First-principles data

Compound; Space group; Case; Theory; Electron-phonon coupling λ
tetragonal Li3ZnAl2; I4_1/amd, no. 141; spin-orbit: if heavy; linear response in r²SCAN; 0.26
orthorhombic V6GaC4; Cmcm, no. 63; -; linear response in PBEsol; 0.32
rhombohedral Zr8N5; R-3m, no. 166; -; linear response in r²SCAN; 0.64
Mg6Pd; Cmcm; -; linear response in r²SCAN; 0.24
Y3Ni2B6; Immm; -; linear response in PBEsol; 0.38